DFT results

## Cs2CuFe3F12 (P-1)
r²SCAN+U results
electrons per atom (filled shells, Cs 5p): 6.0
band centre from the valence band top (filled shells, Cs 5p): -8.14 eV
electrons per atom (filled shells, Cu 3d): 9.1
band centre from the valence band top (filled shells, Cu 3d): -3.01 eV
electrons per atom (filled shells, Fe 3d): 5.7
band centre from the valence band top (filled shells, Fe 3d): -6.37 eV

## Sb2TeS2 (C2/m)
r²SCAN+rVV10 results
density: 4.79 g/cm³

## CaSi(PO4)2 (C2/m, #12)
r²SCAN results
elastic constant (C11): 179 GPa
elastic constant (C12): 89.1 GPa
elastic constant (C13): 34.2 GPa
elastic constant (C22): 352 GPa
elastic constant (C23): 54.8 GPa
elastic constant (C33): 146 GPa

## Cr4ZnGaC2 (P-6m2, #187)
r²SCAN results
elastic constant (C11): 260 GPa
elastic constant (C12): 86.9 GPa
elastic constant (C13): 66.5 GPa
elastic constant (C33): 257 GPa
elastic constant (C44): 81.3 GPa

## Rb2UO2Cl4 (C2/m, #12)
r²SCAN+rVV10 shifted to the HSE06 gap results
refractive index at long wavelengths: 1.73
electronic permittivity: 2.98
refractive index at 589 nm: 1.76
birefringence at long wavelengths: 0.028
birefringence at 589 nm: 0.046
Abbe number: 32

## In6Al2P5As3 (P1, #1), neutral arsenic vacancy (VAs) (next to 1 Al and 3 In), 32-atom cell, chemical potentials of the pure elements
PBEsol results
defect formation energy: 2.69 eV

## Ti2WMoCo8 (P3m1, #156), [0001], [1-100] shear strain component = +3.6%
optPBE-vdW results
density of states within about 0.4 eV of the Fermi level: 1.495 states/eV per atom
spin polarisation near the Fermi level: -17.71 %
largest spin moment on one atom: 1.031 μB

## PaGeO4F (C2/m, #12)
r²SCAN shifted to the HSE06 gap results
refractive index at long wavelengths: 1.84
electronic permittivity: 3.37
refractive index at 589 nm: 1.87
birefringence at long wavelengths: 0.022
birefringence at 589 nm: 0.025
Abbe number: 33

## gamma-CaSO4 (P6_222, #180)
r²SCAN results
remark: signs depend on the cell's orientation
piezoelectric stress coefficient (e14): -0.03 C/m²

## Rb2Li2USe4 (C2/m, #12)
r²SCAN+rVV10 results
largest spin moment within a sphere: 1.98 μB

## Ga4SbAs3 (Cm, #8), uniaxial strain ∥ [001]: +3%
PBEsol results
volume: 24.5 Å³/atom

## V2Se3S (P-6m2, #187)
r²SCAN+rVV10 results
shear modulus: 25.1 GPa
Young's modulus: 63.4 GPa
Poisson ratio: 0.26
density: 5.17 g/cm³
hydrostatic bulk modulus: 34.9 GPa
universal anisotropy index: 4.7